Computed values

BeSe(100)/Pb3O4(100) interface; r2SCAN+rVV10; work per unit area to separate the interface into two free surfaces 1.34 J/m2; shortest film–substrate distance 1.49 Å; interface dipole barrier 0.21 eV
PrB6(111)/KMnF3(111) interface; r2SCAN+rVV10 (remark: this method failed a lab check: work of separation); work per unit area to separate the interface into two free surfaces 1.22 J/m2